With hybrid DFT (HSE06), we obtain for IrPS (P2₁3, cubic) (temperature: 300) a κ_L along the highest-κ_L direction (BTE, HSE06, 300 K) of 69.74 W/mK, an isotropic average of κ_l at 300 K in the absence of isotopic disorder (HSE06 Boltzmann transport calculation) of 72.13 W/mK, a relative contribution of four-phonon processes to the scattering of heat-carrying modes at 300 K, from the Boltzmann transport equation with HSE06 of 2.1 %, a phonon mean free path at which the normalized cumulative κ_L reaches 0.5 (BTE with HSE06, T = 300 K) of 279.6 nm, a lattice contribution to the a-axis thermal conductivity at 300 K (HSE06 + BTE) of 69.74 W/mK and a b-axis lattice thermal conductivity at 300 K (HSE06, phonon BTE) of 69.74 W/mK.
Calculations on GaAlF6 (Imma) with hybrid DFT (HSE06) yield a κ_L along the highest-κ_L direction (BTE, HSE06, 300 K) of 9.31 W/mK.
With HSE06+D3, we obtain for AlSiS₃ (R3̄, rhombohedral) (temperature: 300) a κ_L along the highest-κ_L direction (BTE, HSE06, 300 K) of 23.17 W/mK, an isotropic average of κ_l at 300 K in the absence of isotopic disorder (HSE06 Boltzmann transport calculation) of 16.96 W/mK, a relative contribution of four-phonon processes to the scattering of heat-carrying modes at 300 K, from the Boltzmann transport equation with HSE06 of 3.5 %, a phonon mean free path at which the normalized cumulative κ_L reaches 0.5 (BTE with HSE06, T = 300 K) of 69.0 nm, a lattice contribution to the a-axis thermal conductivity at 300 K (HSE06 + BTE) of 23.17 W/mK and a b-axis lattice thermal conductivity at 300 K (HSE06, phonon BTE) of 23.17 W/mK.
Calculations on CuB3SeS3 (C2/m) (temperature: 300) with hybrid DFT (HSE06) yield a κ_L along the highest-κ_L direction (BTE, HSE06, 300 K) of 8.16 W/mK, an isotropic average of κ_l at 300 K in the absence of isotopic disorder (HSE06 Boltzmann transport calculation) of 5.06 W/mK, a relative contribution of four-phonon processes to the scattering of heat-carrying modes at 300 K, from the Boltzmann transport equation with HSE06 of 12.7 %, a phonon mean free path at which the normalized cumulative κ_L reaches 0.5 (BTE with HSE06, T = 300 K) of 22.7 nm, a lattice contribution to the a-axis thermal conductivity at 300 K (HSE06 + BTE) of 2.79 W/mK and a b-axis lattice thermal conductivity at 300 K (HSE06, phonon BTE) of 8.16 W/mK.
Calculations on ZnAlSbTe (Pmn21) (temperature: 300) with hybrid DFT (HSE06) yield a κ_L along the highest-κ_L direction (BTE, HSE06, 300 K) of 15.05 W/mK, an isotropic average of κ_l at 300 K in the absence of isotopic disorder (HSE06 Boltzmann transport calculation) of 14.47 W/mK, a relative contribution of four-phonon processes to the scattering of heat-carrying modes at 300 K, from the Boltzmann transport equation with HSE06 of 13.7 %, a phonon mean free path at which the normalized cumulative κ_L reaches 0.5 (BTE with HSE06, T = 300 K) of 234.7 nm, a lattice contribution to the a-axis thermal conductivity at 300 K (HSE06 + BTE) of 15.05 W/mK and a b-axis lattice thermal conductivity at 300 K (HSE06, phonon BTE) of 13.43 W/mK.
Calculations on Cu₂CdGeSeS₃ (Cm, monoclinic) (temperature: 300) with hybrid DFT (HSE06) yield a κ_L along the highest-κ_L direction (BTE, HSE06, 300 K) of 4.92 W/mK, an isotropic average of κ_l at 300 K in the absence of isotopic disorder (HSE06 Boltzmann transport calculation) of 4.45 W/mK, a relative contribution of four-phonon processes to the scattering of heat-carrying modes at 300 K, from the Boltzmann transport equation with HSE06 of 15.2 %, a phonon mean free path at which the normalized cumulative κ_L reaches 0.5 (BTE with HSE06, T = 300 K) of 130.6 nm, a lattice contribution to the a-axis thermal conductivity at 300 K (HSE06 + BTE) of 4.92 W/mK and a b-axis lattice thermal conductivity at 300 K (HSE06, phonon BTE) of 4.60 W/mK.
Calculations on magnesium tetraboride (Pnma, orthorhombic) with hybrid DFT (HSE06) yield a κ_L along the highest-κ_L direction (BTE, HSE06, 300 K) of 17.83 W/mK and an increase in lattice thermal conductivity on isotopic purification at 300 K (HSE06) of 8.88 %.
Calculations on chromium difluoride (P4₂/mnm, tetragonal) (temperature: 300) with hybrid DFT (HSE06) (remark: without scattering by spins) yield a κ_L along the highest-κ_L direction (BTE, HSE06, 300 K) of 21.50 W/mK, an isotropic average of κ_l at 300 K in the absence of isotopic disorder (HSE06 Boltzmann transport calculation) of 8.89 W/mK, a lattice contribution to the a-axis thermal conductivity at 300 K (HSE06 + BTE) of 2.55 W/mK, a b-axis lattice thermal conductivity at 300 K (HSE06, phonon BTE) of 2.55 W/mK and a component of the lattice thermal conductivity tensor along c at 300 K (DFT-HSE06, BTE) of 21.50 W/mK.
Calculations on hexagonal perovskite Ba₅Ta₄O₁₅ (temperature: 300) with hybrid DFT (HSE06) yield a κ_L along the highest-κ_L direction (BTE, HSE06, 300 K) of 3.01 W/mK, an isotropic average of κ_l at 300 K in the absence of isotopic disorder (HSE06 Boltzmann transport calculation) of 2.59 W/mK, a relative contribution of four-phonon processes to the scattering of heat-carrying modes at 300 K, from the Boltzmann transport equation with HSE06 of 10.7 %, a phonon mean free path at which the normalized cumulative κ_L reaches 0.5 (BTE with HSE06, T = 300 K) of 8.8 nm, a lattice contribution to the a-axis thermal conductivity at 300 K (HSE06 + BTE) of 3.01 W/mK and a b-axis lattice thermal conductivity at 300 K (HSE06, phonon BTE) of 3.01 W/mK.
Calculations on BaMo₂O₄(PO₄)₂ (P2₁/c, monoclinic) (temperature: 300) with hybrid DFT (HSE06) yield a κ_L along the highest-κ_L direction (BTE, HSE06, 300 K) of 3.06 W/mK, an isotropic average of κ_l at 300 K in the absence of isotopic disorder (HSE06 Boltzmann transport calculation) of 2.04 W/mK, a relative contribution of four-phonon processes to the scattering of heat-carrying modes at 300 K, from the Boltzmann transport equation with HSE06 of 12.7 %, a phonon mean free path at which the normalized cumulative κ_L reaches 0.5 (BTE with HSE06, T = 300 K) of 10.2 nm, a lattice contribution to the a-axis thermal conductivity at 300 K (HSE06 + BTE) of 3.00 W/mK and a b-axis lattice thermal conductivity at 300 K (HSE06, phonon BTE) of 1.54 W/mK.